Calculated properties

CaTaSbO$_6$ in #163 (for T = 600 K) was studied in r²SCAN, where its κ$_{lat}$ equals 3.2 W/m-K, its lattice thermal conductivity without isotope scattering equals 3.2 W/m-K, its κ$_{lat}$ (grain size 100 nm) equals 2.5 W/m-K, its lattice component of thermal diffusivity equals 1.1 mm²/s, its ρc_v equals 2.85 MJ/(m³ K) and its anharmonic phonon line width in % of frequency (heat-capacity-weighted average) equals 3.6.
Mn$_5$OF$_{11}$ in #1 was studied in r²SCAN+U, where its valence band edge splitting ΔE$_v$ between spin channels equals 2.42 eV and its E$_{CBM}$(opposite spin) − E$_{CBM}$ equals 2.28 eV.
Hf$_2$V$_3$Co in #166 was studied in PBEsol+SOC, where its intrinsic resistivity at 300 K equals 45.0 μΩ·cm.
Within r²SCAN+rVV10, MoSiO5 in P21/c is found to have a density of 3.70 g/cm3, a decomposition energy (negative if stable) of 24 meV atom⁻¹ and a cohesive energy per atom of 6.06 eV per atom.
2H-WTe$_2$ was studied in r²SCAN+rVV10 (remark: without LO-TO splitting), where its highest-frequency Γ mode without LO–TO splitting equals 247 cm⁻¹.
NdTeO$_3$Br in #129 was studied in r²SCAN+rVV10 shifted to the HSE06 gap, where its refractive index in the long-wavelength limit equals 2.55, its optical dielectric constant equals 6.52, its index of refraction n for 589 nm light equals 3.10, its birefringence in the long-wavelength limit equals 0.307, its Δn at 589 nm equals 0.821 and its direct absorption onset at α = 1 μm⁻¹ equals 1.36 eV.
PrMg$_2$(111) on top of zirconium dodecaboride (111) was studied in r²SCAN+rVV10, where its work of separation per unit area equals 4.34 J/m2 and its shortest film–substrate distance equals 2.33 angstrom.
Within rev-vdW-DF2, VPdTe4 in Cm is found to have a cell volume per atom of 25.1 Å³/atom.